Task: estimate the r2SCAN+rVV10 result for a TiSi2(001) (Fddd)/trigonal SrMg2Bi2(0001) stack.
Answer: minimum interfacial distance 2.59 angstrom and interface dipole 0.26 eV

Task: estimate the r2SCAN+U result for BaUNbO6 (P-31c).
Answer: spacing between the uppermost valence band and the next one of like spin 0.00 eV and magnitude of the VBM offset between spin channels 1.35 eV

Task: estimate the BEEF-vdW result for Li3Ca3RhPd2 (P-62m).
Answer: formation energy per atom -0.44 eV per atom

Task: estimate the r2SCAN meta-GGA result for TiNiAu2 (Pmmn).
Answer: N(EF) 0.48 per eV per atom

Q: What does r2SCAN with HSE06 band edges give for a film of Hf2Si on Si(100), with Sb segregated at the interface (remark: this method failed its lab check)?
A: The electron Schottky barrier is 0.26 eV and the hole Schottky barrier is 0.86 eV.

Task: estimate the r2SCAN meta-GGA result for HfZrZn2 (P4/mmm).
Answer: density of states at the Fermi level with spin-orbit coupling 0.20 per eV per atom and cohesive energy Ec including the spin-orbit interaction 3.92 eV per atom

Task: estimate the r2SCAN meta-GGA result for cubic spinel cobalt ferrite.
Answer: bulk modulus K 177 GPa
When it is measured, the bulk modulus is 185.7 GPa.

Q: What does r2SCAN meta-GGA give for NiBiAs (P2_1/c)?
A: The mean net atomic charge of Ni from Bader analysis is -0.05 e, the mean net atomic charge of Bi from Bader analysis is 0.37 e and the mean net atomic charge of As from Bader analysis is -0.32 e.

Q: What does r2SCAN meta-GGA give for CsPaB2O6 (Pmn2_1)?
A: The principal EFG component Vzz at the Cs site is 2.79 ×10²¹ V/m², the EFG asymmetry parameter η at the Cs site is 0.82, the modulus of the cesium nuclear quadrupole coupling e²Qq/h is 0.231 MHz, the highest ν_NQR(Cs) is 0.046 MHz, the principal EFG component Vzz at the Pa site is -15.0 ×10²¹ V/m² and the EFG asymmetry parameter η at the Pa site is 0.48.

Q: What does r2SCAN+rVV10 give for a tetragonal Ba2ZrO4(001)/orthorhombic Sb2Se3(101) stack?
A: The work of separation is 0.271 J/m², the minimum interfacial distance is 2.98 angstrom and the interface dipole is -0.892 eV.

Task: estimate the r2SCAN+rVV10 result for Nb2MoTe4 (Cm).
Answer: formation energy per atom -0.43 eV per atom

Q: What does r2SCAN+U give for monoclinic cobalt metagermanate (at 600 K)?
A: The phonon thermal conductivity is 4.5 W/m·K, the lattice thermal conductivity κl in the absence of isotopic disorder is 4.5 W/m·K, the lattice thermal conductivity of a polycrystal with 100 nm grains is 3.4 W/m·K, the phonon thermal diffusivity Dph is 1.3 mm²/s, the CV/V is 3.42 MJ/(m³ K) and the anharmonic phonon line width in % of frequency (heat-capacity-weighted average) is 3.5.

Q: What does HSE06 hybrid DFT give for Na3PaGe2Te6 (C2/m)?
A: The calculated Eg (direct) is 1.71 eV, the calculated fundamental gap including spin–orbit effects is 1.48 eV and the calculated Eg^dir (with SOC) is 1.56 eV.

Task: estimate the PET-OMat-S (machine-learned potential) result for MgZrPdCu (F-43m).
Answer: cell volume per atom 17.0 Å3/atom

Task: estimate the r2SCAN+rVV10 shifted to the HSE06 gap result for CH14CoN11O7 (I41md).
Answer: RI (long-wavelength limit) 1.76, high-frequency dielectric constant ε∞ 3.09, optical constant n at 589 nm 1.80, Δn (long-wavelength limit) 0.153, Δn(589 nm) 0.190 and Abbe value 24

Q: What does HSE06 hybrid DFT give for Pb2In2S3Po2 (P-3m1) (+2.4% biaxial strain in the (0001) plane)?
A: The calculated direct gap Eg,dir is 0.425 eV.

Task: estimate the r2SCAN+rVV10 result for Rb2CuBr5 (I4mm).
Answer: density of states effective mass for electrons 6.0 m0, NC (300 K) 3.7e+20 cm⁻³, energy difference between the first and second conduction bands 3.57 eV, mh 1.7 m0, m*_DOS,h 6.1 m0 and valence band effective density of states Nv at 300 K 3.8e+20 cm⁻³

Q: What does r2SCAN meta-GGA give for Sc6GeP2Te3 (C2/m)?
A: The maximum ρλ over the transport axes is 49.8 ×10⁻¹⁶ Ω m².

Q: What does r2SCAN meta-GGA give for Zr2Pt3Ga5 (Cmc2_1)?
A: The Fermi-level DOS projected onto Zr 4d orbitals (per eV per Zr atom) is 0.76, the Fermi-level DOS projected onto Pt 5d orbitals (per eV per Pt atom) is 0.18, the Fermi-level DOS projected onto Ga 4s orbitals (per eV per Ga atom) is 0.038 and the Fermi-level DOS projected onto Ga 4p orbitals (per eV per Ga atom) is 0.25.

Task: estimate the r2SCAN meta-GGA result for Sr2Ir3Al9 (Cmcm).
Answer: Fermi-level DOS projected onto Sr 4d orbitals (per eV per Sr atom) 0.36, Fermi-level DOS projected onto Ir 5d orbitals (per eV per Ir atom) 0.25 and Fermi-level DOS projected onto Al 3p orbitals (per eV per Al atom) 0.22

Q: What does r2SCAN meta-GGA give for Pd2ZrSi (Cmcm) (remark: metallic, and in good metals electrons carry most of the heat)?
A: The Pugh ratio (K/G) is 2.50, the longitudinal sound velocity is 5.65 km/s, the S-wave velocity VS is 2.89 km/s, the average sound velocity is 3.23 km/s, the Debye temperature (ΘD) is 382 K and the theoretical minimum κL is 1.0 W/m·K.

Q: What does a dielectric-dependent hybrid with spin–orbit coupling give for a KTa0.5Nb0.5O3/CaSnO3 heterostructure (substrate: KTa0.5Nb0.5O3(001)) (remark: this method failed a lab check: barrier for electrons)?
A: The conduction band offset of the second layer with respect to the first layer is 0.799 eV.

Task: estimate the AM05 result for HfPt3B (Pm-3m).
Answer: cell volume per atom 14.9 Å3/atom

Task: estimate the r2SCAN meta-GGA result for Pr7Ni3 (P63mc).
Answer: interband contribution to ε2 at 0.5 eV 114, interband contribution to ε2 at 0.75 eV 67, interband contribution to ε2 at 1 eV 49, interband contribution to ε2 at 1.25 eV 37, interband contribution to ε2 at 1.5 eV 27 and interband contribution to ε2 at 2 eV 23

Task: estimate the rVV10 result for VWS2Se2 (P-3m1) (remark: without LO-TO splitting).
Answer: highest-frequency Γ mode without LO–TO splitting 396 cm-1

Q: What does r2SCAN meta-GGA give for Ag4HfF10 (I4/m)?
A: The formation energy per atom is -2.17 eV per atom.

Task: estimate the strained cells' levels (r2SCAN, without spin-orbit coupling) result for molybdenum trioxide (MoO3) (R3) (temperature: 900, bands: hse06, carriers: electrons, doping: 19).
Answer: electron DP constant 1.1 eV

Q: What does DFT (PBEsol) give for CrMg6 (Fm-3m) (remark: not the ground state; doubtful)?
A: The degree of spin polarisation around EF is -41.95 %.

Q: What does DD-RSH-CAM give for P(Zr) in monoclinic zirconia (P2_1/c)?
A: The E(+/-) - E_VBM is 4.01 eV and the E_CBM - E(+/-) is 2.27 eV.

Task: estimate the r2SCAN meta-GGA result for the (011) surface of NdCu3Ni4O12 (Immm).
Answer: surface energy γ 0.63 J/m²

Q: What does r2SCAN meta-GGA give for a crystalline NbOs/a-ZrO2 stack (remark: a learned potential made the glass; this method failed its lab check)?
A: The effective work function (EWF) is 3.935 eV.

Task: estimate the r2SCAN with spin–orbit coupling result for Y3InS6 (Cmc21).
Answer: spin splitting of the valence band 0.00 meV and spin splitting of the conduction band 5 meV